| Compound | Symmetry | Theory | Remark | Result |
|---|---|---|---|---|
| AgGa₂AsSe₂ | I4̄m2, No. 119 | r2SCAN+rVV10 | - | vibrational entropy (50 K) 39.0 J/(mol K); vibrational entropy (100 K) 92.4 J/(mol K); vibrational entropy (200 K) 174.0 J/(mol K); vibrational entropy (298 K) 228.6 J/(mol K); vibrational entropy (600 K) 330.6 J/(mol K); vibrational entropy (1000 K) 406.2 J/(mol K) |
| AuIn5S8 | F-43m | DFT (r2SCAN) | - | isochoric heat capacity (50 K) 105 J/(mol K); isochoric heat capacity (100 K) 204 J/(mol K); isochoric heat capacity (200 K) 295 J/(mol K); isochoric heat capacity (298 K) 322 J/(mol K); isochoric heat capacity (600 K) 342 J/(mol K); isochoric heat capacity (1000 K) 347 J/(mol K) |
| Zr3AgC | Cmcm | DFT (r2SCAN) | - | energy above hull 16 meV/atom; cohesive energy 5.99 eV/atom; states at Fermi level 0.60 per eV per atom; unenhanced Sommerfeld coefficient 7.05 mJ/(mol K²); density 7.12 g/cm³ |
| MgPd₆Au | P4/mmm, No. 123 | DFT (r2SCAN) | - | energy above hull 18 meV/atom; cohesive energy 3.99 eV/atom; states at Fermi level 1.02 per eV per atom; unenhanced Sommerfeld coefficient 19.28 mJ/(mol K²); density 11.62 g/cm³; formation energy with spin-orbit coupling -0.276 eV/atom |
| PdMn₂B | Cmcm, No. 63 | PBEsol+DMFT | not the ground state | electronic heat capacity coefficient γ 41.56 mJ/(mol K²) |
| CrRu₂Be | Fm3̄m, No. 225 | PBEsol+DMFT | - | electronic heat capacity coefficient γ 5.756 mJ/(mol K²) |
| CuIn2Se4 | C2/m | r2SCAN+rVV10 | - | energy above hull 74 meV/atom; cohesive energy 3.37 eV/atom; states at Fermi level 0.19 per eV per atom; unenhanced Sommerfeld coefficient 3.08 mJ/(mol K²); density 6.15 g/cm³ |
| PdPt₂Bi₂ | R3̄m, No. 166 | DFT (r2SCAN) | - | energy above hull 14 meV/atom; cohesive energy 4.24 eV/atom; states at Fermi level 0.38 per eV per atom; unenhanced Sommerfeld coefficient 4.50 mJ/(mol K²); density 14.21 g/cm³; formation energy with spin-orbit coupling -0.141 eV/atom |
| La₆WO₁₂ | R3̄, No. 148 | DFT (r2SCAN) | - | isochoric heat capacity (50 K) 80 J/(mol K); isochoric heat capacity (100 K) 192 J/(mol K); isochoric heat capacity (200 K) 332 J/(mol K); isochoric heat capacity (298 K) 393 J/(mol K); isochoric heat capacity (600 K) 450 J/(mol K); isochoric heat capacity (1000 K) 466 J/(mol K) |
| Fe₂WSi | P4/mmm, No. 123 | DFT (r2SCAN) | - | energy above hull 163 meV/atom; cohesive energy 5.54 eV/atom; states at Fermi level 0.25 per eV per atom; unenhanced Sommerfeld coefficient 2.36 mJ/(mol K²); density 10.9 g/cm³; formation energy with spin-orbit coupling -0.038 eV/atom |
| GaAlP2 | R3m | PET-OMAD-S (machine-learned potential) | - | entropy at 298.15 K 99.20 J/(mol K) |
| Fe3Rh3Pd2 | Immm | DFT (r2SCAN) | - | energy above hull 50 meV/atom; cohesive energy 4.96 eV/atom; states at Fermi level 0.56 per eV per atom; unenhanced Sommerfeld coefficient 10.56 mJ/(mol K²); density 10.29 g/cm³ |